Computed values

Formula, Symmetry, Functional, Result
Ga3BNAs3, Cm, PET-OMat-S (machine-learned potential), volume of the conventional unit cell (16 atoms) 291.7 Å³; volume per atom 18.23 Å³
Bi2Sn3O9, P63/m, HSE06, volume of the conventional unit cell (28 atoms) 517.7 Å³; volume per atom 18.49 Å³
Cd7STe6, R3m, r2SCAN, "volume of the conventional unit cell (hexagonal axes, 42 atoms) 1418 Å³"
Ba2ZrTiO6, Amm2, MACE-MPA-0 (machine-learned potential), volume of the conventional unit cell 292.2 Å³; number of formula units Z 2
Zr-Ti-Co-Al compound ZrTiCo6Al4, I4/mmm, PBEsol, volume of the conventional unit cell 295.3 Å³; number of atoms in the cell 24; volume per atom 12.30 Å³
Li4SrAs2, R-3m, HSE06, volume of the conventional unit cell (hexagonal axes) 400.0 Å³; number of atoms in the cell 21
Ba-Mg-In compound Ba4MgIn, P4/mmm, r²SCAN+SOC, volume of the conventional unit cell (6 atoms) 295.1 Å³
LaGaB2O6, R-3, PBEsol, "volume of the conventional unit cell (hexagonal axes, 30 atoms) 327.7 Å³"
hexagonal zinc telluride, P6_3mc, HSE06, volume of the conventional unit cell 116.0 Å³; number of formula units Z 2
Th2PtOCl, P-3m1, r²SCAN+rVV10, volume of the conventional unit cell 238.1 Å³; number of atoms in the cell 10; volume per atom 23.81 Å³
BiSr4Se2I, P2/m, r²SCAN+rVV10, volume of the conventional unit cell (Z = 1) 276.4 Å³
LuFeB4 (lutetium iron boride), Pbam, PBE, volume of the conventional unit cell 217.9 Å³; number of formula units Z 4
Pb3Ge5 (lead germanide), Amm2, HSEsol+SOC, volume of the conventional unit cell (16 atoms) 454.4 Å³
CsTaN2 (cesium tantalum nitride), I-42d, HSEsol, volume of the conventional unit cell 329.3 Å³; number of atoms in the cell 16; volume per atom 20.58 Å³
Nb, Fddd, SevenNet-0 (machine-learned potential), volume of the conventional unit cell (8 atoms) 147.6 Å³; volume per atom 18.45 Å³
VGe2Sb, P3m1, LDA, volume of the conventional unit cell (Z = 3) 263.1 Å³